As1 Li1 Pt1 Rh1 (No. 129)
functional: the learned potential PET-MAD, at its own relaxed structure and not DFT's
volume V after geometry optimisation with a machine-learned force field: 13.55 Å^3/atom
MLFF-predicted E<sub>form</sub> after MLFF relaxation: -0.522 eV atom⁻¹
ΔE<sub>MLIP</sub> vs. competing phases (all phases MLIP-relaxed): 104 meV per atom

Ca1 N3 Ta1 Ti1 (No. 156)
functional: the learned potential PET-MAD, at its own relaxed structure and not DFT's
volume V after geometry optimisation with a machine-learned force field: 11.21 Å^3/atom
MLFF-predicted E<sub>form</sub> after MLFF relaxation: -1.547 eV atom⁻¹
ΔE<sub>MLIP</sub> vs. competing phases (all phases MLIP-relaxed): 60 meV per atom